First-principles data

At the MACE-MPA-0 (machine-learned potential) level, MgCd2Co3O6 [P3m1] shows a unit cell volume of 164.0 Å³ and a number of formula units Z of 1. According to r2SCAN, Ag11Mg11Fe3AlO3F39 [P3] has a unit cell volume of 795.6 Å³ and a number of atoms in the cell of 68. According to r²SCAN+rVV10, SnH3F9 [Cc] has a cell volume V of 588.6 Å³, a number of atoms in the cell of 52 and a volume per atom of 11.32 Å³. According to r2SCAN, LiMg3PbBi [Pmm2] has a unit cell volume of 158.4 Å³ and a number of formula units Z of 1. At the rev-vdW-DF2 level, Rb2K2H3(OH) [Fmm2] shows a volume of the unit cell of 788.8 Å³ and a number of formula units Z of 4. According to PBEsol, Mg2Hg2STe3 [Cm] has a unit cell volume of 502.0 Å³ and a number of formula units Z of 2. At the r2SCAN level, SrAgGe [Imm2] shows a unit-cell volume (12 atoms) of 286.6 Å³. At the r2SCAN level, Sr6O5S [C2/m] shows a cell volume of 452.9 Å³ and a number of atoms in the cell of 24. At the r2SCAN level, BaHgS2 [Pmc21] shows a conventional cell volume of 459.0 Å³, a number of formula units Z of 4 and a volume per atom of 28.69 Å³. At the HSE06 level, beryllium telluride [P42/mnm] shows a cell volume (8 atoms) of 187.6 Å³. According to PET-OMat-S (machine-learned potential), AuCu2Ag [P4/mmm] has a volume of the unit cell of 59.31 Å³ and a number of atoms in the cell of 4. At the r2SCAN level, Ta5Ir4Au [P4/mmm] shows a cell volume V (10 atoms) of 161.2 Å³. At the BEEF-vdW level, Al3BP3N [Pmm2] shows a conventional cell volume (16 atoms) of 252.8 Å³. According to r2SCAN, PdCo3Ni4Ge4 [P3m1] (remark: doubtful: the cells may be in different spin or electronic states, so their differences needn't come from the stated change) has a unit cell volume (Z = 1) of 145.3 Å³ and a volume per atom of 12.11 Å³. According to LDA, YNaSTe [Cmmm] has a cell volume (Z = 4) of 398.4 Å³. At the PBEsol level, V3Mn3Sn2 [Amm2] shows a cell volume (Z = 2) of 226.6 Å³. At the MACE-MPA-0 (machine-learned potential) level, Cd2InSbO2 [I4/mmm] shows a unit cell volume of 225.7 Å³ and a number of formula units Z of 2. At the PBEsol level, Ag2Al [C2/c] shows a unit cell volume of 193.1 Å³ and a number of atoms in the cell of 12. According to r2SCAN, HgInPS [Cm] has a unit-cell volume of 207.1 Å³ and a number of formula units Z of 2. At the PET-MAD-S 1.6 (machine-learned potential) level, WMo2 [C2/m] shows a unit-cell volume (Z = 4) of 190.5 Å³ and a volume per atom of 15.88 Å³. At the r2SCAN level, HoMnAl [Imma] shows a volume of the unit cell (12 atoms) of 236.2 Å³. According to PBEsol, VNi2Ga [Fm-3m] has a unit cell volume (16 atoms) of 187.5 Å³. At the r2SCAN level, Cu14CoGa5S20 [I-4] shows a unit cell volume of 1438 Å³ and a number of formula units Z of 2. According to r2SCAN, Si(PO4)(OH) [C2/c] has a volume of the conventional unit cell (Z = 4) of 282.2 Å³.